DFT results

At the DFT (r2SCAN) level, full-Heusler Co2HfSn shows a vibrational free energy at 50 K of 31 meV atom⁻¹, a vibrational free energy at 100 K of 28 meV atom⁻¹, a vibrational free energy at 200 K of 10 meV atom⁻¹, a vibrational free energy at 298 K of -18 meV atom⁻¹, a vibrational free energy at 600 K of -149 meV atom⁻¹ and a vibrational free energy at 1000 K of -382 meV atom⁻¹. At the r²SCAN+rVV10 level, rock salt TmBi shows a vibrational free energy at 50 K of 15 meV atom⁻¹, a vibrational free energy at 100 K of 7 meV atom⁻¹, a vibrational free energy at 200 K of -24 meV atom⁻¹, a vibrational free energy at 298 K of -68 meV atom⁻¹, a vibrational free energy at 600 K of -246 meV atom⁻¹ and a vibrational free energy at 1000 K of -542 meV atom⁻¹. At the DFT (r2SCAN) level, BaCaN4 in C2 shows a vibrational free energy at 50 K of 66 meV atom⁻¹, a vibrational free energy at 100 K of 64 meV atom⁻¹, a vibrational free energy at 200 K of 51 meV atom⁻¹, a vibrational free energy at 298 K of 29 meV atom⁻¹, a vibrational free energy at 600 K of -74 meV atom⁻¹ and a vibrational free energy at 1000 K of -265 meV atom⁻¹. According to r²SCAN+rVV10, Pr2BC in C2/m, No. 12 has a vibrational free energy at 50 K of 59 meV atom⁻¹, a vibrational free energy at 100 K of 56 meV atom⁻¹, a vibrational free energy at 200 K of 41 meV atom⁻¹, a vibrational free energy at 298 K of 17 meV atom⁻¹, a vibrational free energy at 600 K of -93 meV atom⁻¹ and a vibrational free energy at 1000 K of -294 meV atom⁻¹. According to r²SCAN+U, CuMnTeO6 in P4_2nm, No. 102 has a vibrational free energy at 50 K of 71 meV atom⁻¹, a vibrational free energy at 100 K of 70 meV atom⁻¹, a vibrational free energy at 200 K of 63 meV atom⁻¹, a vibrational free energy at 298 K of 49 meV atom⁻¹, a vibrational free energy at 600 K of -28 meV atom⁻¹ and a vibrational free energy at 1000 K of -185 meV atom⁻¹. According to r²SCAN+rVV10, Cd2Sn2As3P in C2 has a vibrational free energy at 50 K of 28 meV atom⁻¹, a vibrational free energy at 100 K of 22 meV atom⁻¹, a vibrational free energy at 200 K of -1 meV atom⁻¹, a vibrational free energy at 298 K of -35 meV atom⁻¹, a vibrational free energy at 600 K of -182 meV atom⁻¹ and a vibrational free energy at 1000 K of -437 meV atom⁻¹. According to DFT (r2SCAN), Pt2In14Ga3O8F15 in R-3, No. 148 has a vibrational free energy at 50 K of 44 meV atom⁻¹, a vibrational free energy at 100 K of 41 meV atom⁻¹, a vibrational free energy at 200 K of 24 meV atom⁻¹, a vibrational free energy at 298 K of -1 meV atom⁻¹, a vibrational free energy at 600 K of -120 meV atom⁻¹ and a vibrational free energy at 1000 K of -335 meV atom⁻¹. According to DFT (r2SCAN), 4H-Ag in P63/mmc has a vibrational free energy at 50 K of 19 meV atom⁻¹, a vibrational free energy at 100 K of 12 meV atom⁻¹, a vibrational free energy at 200 K of -16 meV atom⁻¹, a vibrational free energy at 298 K of -55 meV atom⁻¹, a vibrational free energy at 600 K of -221 meV atom⁻¹ and a vibrational free energy at 1000 K of -501 meV atom⁻¹. At the r²SCAN+rVV10 level, RbLuS2 in R-3m, No. 166 shows a vibrational free energy at 50 K of 30 meV atom⁻¹, a vibrational free energy at 100 K of 25 meV atom⁻¹, a vibrational free energy at 200 K of 4 meV atom⁻¹, a vibrational free energy at 298 K of -27 meV atom⁻¹, a vibrational free energy at 600 K of -167 meV atom⁻¹ and a vibrational free energy at 1000 K of -412 meV atom⁻¹. According to DFT (r2SCAN), scheelite-type GdVO4 has a vibrational free energy at 50 K of 70 meV atom⁻¹, a vibrational free energy at 100 K of 69 meV atom⁻¹, a vibrational free energy at 200 K of 59 meV atom⁻¹, a vibrational free energy at 298 K of 43 meV atom⁻¹, a vibrational free energy at 600 K of -43 meV atom⁻¹ and a vibrational free energy at 1000 K of -212 meV atom⁻¹. At the DFT (r2SCAN) level, BP in R-3m, No. 166 shows a vibrational free energy at 50 K of 101 meV atom⁻¹, a vibrational free energy at 100 K of 100 meV atom⁻¹, a vibrational free energy at 200 K of 97 meV atom⁻¹, a vibrational free energy at 298 K of 90 meV atom⁻¹, a vibrational free energy at 600 K of 37 meV atom⁻¹ and a vibrational free energy at 1000 K of -83 meV atom⁻¹. According to DFT (r2SCAN), YPO4 in P21/c has a vibrational free energy at 50 K of 90 meV atom⁻¹, a vibrational free energy at 100 K of 88 meV atom⁻¹, a vibrational free energy at 200 K of 81 meV atom⁻¹, a vibrational free energy at 298 K of 67 meV atom⁻¹, a vibrational free energy at 600 K of -6 meV atom⁻¹ and a vibrational free energy at 1000 K of -155 meV atom⁻¹. At the DFT (r2SCAN) level, A-type Eu2O3 in P-3m1, No. 164 shows a vibrational free energy at 50 K of 49 meV atom⁻¹, a vibrational free energy at 100 K of 47 meV atom⁻¹, a vibrational free energy at 200 K of 34 meV atom⁻¹, a vibrational free energy at 298 K of 12 meV atom⁻¹, a vibrational free energy at 600 K of -95 meV atom⁻¹ and a vibrational free energy at 1000 K of -294 meV atom⁻¹. At the DFT (r2SCAN) level, SrMn2S4 in Fdd2, No. 43 shows a vibrational free energy at 50 K of 37 meV atom⁻¹, a vibrational free energy at 100 K of 34 meV atom⁻¹, a vibrational free energy at 200 K of 17 meV atom⁻¹, a vibrational free energy at 298 K of -10 meV atom⁻¹, a vibrational free energy at 600 K of -134 meV atom⁻¹ and a vibrational free energy at 1000 K of -357 meV atom⁻¹. According to DFT (r2SCAN), Ho2O3 in C2/m has a vibrational free energy at 50 K of 56 meV atom⁻¹, a vibrational free energy at 100 K of 54 meV atom⁻¹, a vibrational free energy at 200 K of 42 meV atom⁻¹, a vibrational free energy at 298 K of 22 meV atom⁻¹, a vibrational free energy at 600 K of -76 meV atom⁻¹ and a vibrational free energy at 1000 K of -264 meV atom⁻¹. At the DFT (r2SCAN) level, ordered Sr0.5Ca0.5O2 in C2, No. 5 shows a vibrational free energy at 50 K of 57 meV atom⁻¹, a vibrational free energy at 100 K of 56 meV atom⁻¹, a vibrational free energy at 200 K of 46 meV atom⁻¹, a vibrational free energy at 298 K of 27 meV atom⁻¹, a vibrational free energy at 600 K of -70 meV atom⁻¹ and a vibrational free energy at 1000 K of -254 meV atom⁻¹.